First-principles data

Calculations on the (201) surface of BaCu(SeO3)2 [C2/c] (ending in half a plane of Ba over SeO, from the bulk band edges) with hybrid DFT (HSE06) yield a CBM depth below vacuum of 2.46 eV.
With DFT (r2SCAN), we obtain for orthorhombic BaSr₃Sn₂ [No. 26] (temperature: 300 K) a frequency ω at which the normalized cumulative κ_L of 100 nm grains reaches 50% of 36 1/cm and a frequency ω at which the normalized cumulative κ_L of 100 nm grains reaches 90% of 87 1/cm.
Calculations on BaInAmO4 [P21/c] with DFT (r2SCAN) yield a shortest In–O bond length of 2.11 Å, a shortest Am–O bond length of 2.24 Å and a shortest Ba–O bond length of 2.66 Å.
Calculations on tetragonal VAu [No. 129] with DFT (PBEsol) yield a wavenumber of the lowest-lying optical phonon at the Brillouin zone centre (negative if imaginary) of 100.1 1/cm.
With PBEsol on HSE06 bands, we obtain for electrons in chalcopyrite CdGeP2 [I-42d] a 300 K effective mass for conductivity in the a direction of 0.13 m_e and a m*_cond (∥ c, 300 K) of 0.11 m_e.
With hybrid DFT (HSE06), we obtain for orthorhombic In₅GaP₄Sb₂ [No. 25] (biaxially strained by +0.8% in the (010) plane) a calculated VBM–CBM gap of 0.46 eV.
Calculations on monoclinic Ca₂FeN₂ [No. 12] (temperature: 300 K) with DFT (r2SCAN) yield a frequency ω at which the normalized cumulative κ_L of 100 nm grains reaches 50% of 101 1/cm and a frequency ω at which the normalized cumulative κ_L of 100 nm grains reaches 90% of 212 1/cm.
Calculations on the (110) surface of tetragonal ZrTi₄Co [No. 123] (slab thickness = 6.3 Å) with DFT (PBEsol) yield a magnetization M of 0.17 μ_B/atom.
With r2SCAN+rVV10, we obtain for trigonal RbAu₃Se₂ [No. 164] (remark: without LO-TO splitting) a maximum zone-center phonon frequency (no LO-TO splitting) of 245 1/cm.
Calculations on monoclinic Ca₈Ag₂Al [No. 12] with DFT (r2SCAN) yield a V_zz at the Ag nucleus of -1.11 ×10²¹ V/m², an asymmetry parameter of the electric field gradient at Ag of 0.44, a V_zz at the Al nucleus of 0.59 ×10²¹ V/m², an asymmetry parameter of the electric field gradient at Al of 0.03, a magnitude of the Al quadrupole coupling constant of 2.09 MHz and a highest pure quadrupole resonance frequency of aluminum of 0.626 MHz.
Calculations on P4₃2₁2 ZnP₂ (001) on top of Cmcm NaAlF₄ (010) with r2SCAN+rVV10 yield an interfacial work of separation of 0.239 J/m^2, a minimum distance across the interface d_min of 2.64 Å and an interface dipole of 0.832 eV.
With DFT (PBEsol), we obtain for LaBiFeAlO6 [R3] (remark: not the ground state) a formation energy of -2.28 eV atom⁻¹.